Simulation summary

Ca<sub>2</sub>Au<sub>7</sub>Ga in P-4m2, tetragonal
functional: r²SCAN
volume of the conventional unit cell: 209.6 Å³
number of formula units Z: 1

GeSbSe in Pnna, orthorhombic
functional: r²SCAN+rVV10
volume of the unit cell (Z = 8): 712.1 Å³

Sc<sub>3</sub>In<sub>3</sub>BN<sub>7</sub> in R3m, rhombohedral
functional: r²SCAN
conventional cell volume (hexagonal axes): 466.5 Å³
number of formula units Z: 3

Se2PtS6 in C2/m
functional: rev-vdW-DF2
conventional cell volume: 376.1 Å³
number of formula units Z: 2

MgBi in P-6m2, hexagonal
functional: PET-OMAD-S (machine-learned potential)
cell volume V: 53.47 Å³
number of formula units Z: 1

CrB-type NiB
functional: r²SCAN
conventional cell volume: 63.18 Å³
number of atoms in the cell: 8

Ag<sub>3</sub>NbSe<sub>3</sub>Te in R3m, rhombohedral
functional: r²SCAN
unit cell volume (hexagonal axes): 732.2 Å³
number of formula units Z: 3
volume per atom: 30.51 Å³

Ba<sub>2</sub>Pd<sub>2</sub>H in Amm2, orthorhombic
functional: PBEsol
unit-cell volume (Z = 2): 229.4 Å³
volume per atom: 22.94 Å³

Sr<sub>3</sub>Sc<sub>2</sub>Cu<sub>2</sub>O<sub>5</sub>Te<sub>2</sub> in I4/mmm, tetragonal
functional: r²SCAN
unit cell volume (Z = 2): 484.4 Å³

Mg<sub>2</sub>Zn<sub>3</sub>O<sub>5</sub> in R-3m, rhombohedral
functional: PBEsol
unit cell volume (hexagonal axes): 287.6 Å³
number of formula units Z: 3

H8N2IBr in P4mm
functional: rev-vdW-DF2
cell volume: 148.6 Å³
number of atoms in the cell: 12

Gd2MnFe2 in Immm
functional: MACE-MPA-0 (machine-learned potential)
remark: doubtful: it relaxed to a cell whose proportions differ from the given one's by over 8%
volume of the conventional unit cell (10 atoms): 186.2 Å³

Ag4CaAs2 in R-3m
functional: TM
volume of the unit cell (hexagonal axes, 21 atoms): 401.3 Å³

WCrO6 in P4/mmm
functional: PBEsol
unit cell volume: 102.4 Å³
number of formula units Z: 1

ScAuO<sub>2</sub> in P6<sub>3</sub>/mmc, hexagonal
functional: MS0
cell volume V (Z = 2): 111.7 Å³

SrBa<sub>2</sub>PbTeSe<sub>3</sub> in Pm, monoclinic
functional: r²SCAN
cell volume (Z = 1): 280.5 Å³
volume per atom: 35.07 Å³

Cs2GaIBr6 in C2/c
functional: r²SCAN+rVV10
conventional cell volume: 1507 Å³
number of formula units Z: 4

Li12BaCa4 in P-6m2
functional: r²SCAN
unit cell volume: 505.6 Å³
number of atoms in the cell: 17
volume per atom: 29.74 Å³

HfNbN<sub>2</sub> in P-6m2, hexagonal
functional: r²SCAN
cell volume (4 atoms): 44.43 Å³

GeSiO<sub>4</sub> in P2<sub>1</sub>, monoclinic
functional: MACE-MPA-0 (machine-learned potential)
unit cell volume: 190.4 Å³
number of formula units Z: 2

Heusler Pd<sub>2</sub>HfSn in Fm-3m, cubic
functional: r²SCAN
cell volume V: 282.2 Å³
number of formula units Z: 4

vacancy-ordered double perovskite Rb<sub>2</sub>HfCl<sub>6</sub>
functional: r²SCAN+rVV10
cell volume (36 atoms): 1008 Å³

K<sub>4</sub>AuI<sub>2</sub>Cl in Cmmm, orthorhombic
functional: PBEsol
cell volume V: 621.0 Å³
number of atoms in the cell: 16

PbGeAs<sub>2</sub> in R3m, rhombohedral
functional: rev-vdW-DF2
cell volume V (hexagonal axes, 12 atoms): 381.3 Å³